Computed values

formula; symmetry; functional; remark; net magnetic moment [μB/atom]
Sr2Ag(PO4)2; C2/m; DFT (r2SCAN); -; 0.00
2H-AlP; -; r²SCAN+rVV10; -; 0.00
CuV2O6; P-1; HSEsol; the magnetic order is undecided; 0.11
WOCl3; P42/mnm; r²SCAN+U+rVV10; -; 0.00
NbAs2; C2/m; DFT (r2SCAN); -; 0.00
InAsO4; Pnma; r²SCAN+rVV10; -; 0.00
Ag2PbPuCl8; P-1; r²SCAN+rVV10; -; 0.33
Li3Nb2WO6; P-1; DFT (r2SCAN); -; 0.00
Nb5Sn3; I4/mcm; DFT (r2SCAN); -; 0.00
Ca9Ga10Nb2Si6O42; P1; DFT (r2SCAN); -; 0.03
BaBiPtO6; P312; DFT (r2SCAN); -; 0.11
Ba8Au2S; C2/m; DFT (r2SCAN); -; 0.16
YCu4Zn; P-6m2; DFT (r2SCAN); -; 0.00
Cs3K2VF9; C2/m; r²SCAN+U; -; 0.07
La5Fe2Ag; I4/mcm; DFT (r2SCAN); -; 0.00
Cs2TaTe3O12; R-3m; DFT (r2SCAN); -; 0.00